Computed values

With DFT (r2SCAN), we obtain for Mo2GaC MAX phase a superconducting temperature at other mu star (0.10) of 12 K and a superconducting temperature at other mu star (0.16) of 7.7 K.
Calculations on hexagonal intermetallic Sc3RuPt2Ga3 (P-62m, hexagonal) with DFT (r2SCAN) yield a superconducting temperature at other mu star (0.10) of 1.7 K and a superconducting temperature at other mu star (0.16) of 0.47 K.
With DFT (r2SCAN), we obtain for tetragonal palladium tin silicide (Pd5SnSi) (P4/mmm, tetragonal) a superconducting temperature at other mu star (0.10) of 0.00 K and a superconducting temperature at other mu star (0.16) of 0.00 K.
With PBEsol with spin–orbit coupling, we obtain for Hf5Ge3 (P63/mcm) a superconducting temperature at other mu star (0.10) of 0.00 K and a superconducting temperature at other mu star (0.16) of 0.00 K.
Calculations on orthorhombic Hf3C2N (Immm, orthorhombic) with PBEsol with spin–orbit coupling yield a superconducting temperature at other mu star (0.10) of 0.51 K and a superconducting temperature at other mu star (0.16) of 0.00 K.
Calculations on orthorhombic intermetallic Pd2PtAg (Cmmm, orthorhombic) with PBEsol with spin–orbit coupling yield a superconducting temperature at other mu star (0.10) of 0.00 K and a superconducting temperature at other mu star (0.16) of 0.00 K.